Computed values

VMnFe in P3m1 by r²SCAN -> elastic constant C<sub>11</sub> 222 GPa, elastic constant C<sub>12</sub> 70.8 GPa, elastic constant C<sub>13</sub> 58.2 GPa, elastic constant C<sub>33</sub> 232 GPa, elastic constant C<sub>44</sub> 69.9 GPa, elastic constant C<sub>14</sub> 8.3 GPa
HfTi<sub>2</sub>InN in P4/mmm by r²SCAN -> elastic constant C<sub>11</sub> 227 GPa, elastic constant C<sub>12</sub> 155 GPa, elastic constant C<sub>13</sub> 86.4 GPa, elastic constant C<sub>33</sub> 295 GPa, elastic constant C<sub>44</sub> 50.9 GPa, elastic constant C<sub>66</sub> 88.7 GPa
ringwoodite (Mg<sub>2</sub>SiO<sub>4</sub>) by r²SCAN -> elastic constant C<sub>11</sub> 344 GPa, elastic constant C<sub>12</sub> 115 GPa, elastic constant C<sub>44</sub> 140 GPa [measured: C11 = 327 GPa (γ, ringwoodite, spinel, 298 K), C12 = 112 GPa (γ, ringwoodite, spinel, 298 K), C44 = 126 GPa (ringwoodite, single crystal, 298 K, adiabatic)]
Hf<sub>5</sub>Ru<sub>4</sub>Zn in P4/mmm by r²SCAN -> elastic constant C<sub>11</sub> 363 GPa, elastic constant C<sub>12</sub> 103 GPa, elastic constant C<sub>13</sub> 114 GPa, elastic constant C<sub>33</sub> 296 GPa, elastic constant C<sub>44</sub> 89.9 GPa, elastic constant C<sub>66</sub> 89.8 GPa
La<sub>2</sub>Ni<sub>4</sub>Ge<sub>3</sub>P in P4mm by r²SCAN -> elastic constant C<sub>11</sub> 216 GPa, elastic constant C<sub>12</sub> 68.2 GPa, elastic constant C<sub>13</sub> 80.6 GPa, elastic constant C<sub>33</sub> 147 GPa, elastic constant C<sub>44</sub> 60.1 GPa, elastic constant C<sub>66</sub> 47.1 GPa
Sr3CaSn4O12 in Pm by r²SCAN -> elastic constant C<sub>11</sub> 268 GPa, elastic constant C<sub>12</sub> 112 GPa, elastic constant C<sub>13</sub> 113 GPa, elastic constant C<sub>22</sub> 277 GPa, elastic constant C<sub>23</sub> 101 GPa, elastic constant C<sub>33</sub> 270 GPa
Ag6S2F3 in P-1 by r²SCAN -> elastic constant C<sub>11</sub> 89.2 GPa, elastic constant C<sub>12</sub> 48.8 GPa, elastic constant C<sub>13</sub> 53.4 GPa, elastic constant C<sub>22</sub> 111 GPa, elastic constant C<sub>23</sub> 37.3 GPa, elastic constant C<sub>33</sub> 68.1 GPa
HgGaCl<sub>3</sub> in P2<sub>1</sub> by r2SCAN+rVV10 -> elastic constant C<sub>44</sub> 7.3 GPa, elastic constant C<sub>55</sub> 12.3 GPa, elastic constant C<sub>66</sub> 8.4 GPa, elastic constant C<sub>15</sub> 14.8 GPa, elastic constant C<sub>25</sub> -2.5 GPa, elastic constant C<sub>35</sub> 1.7 GPa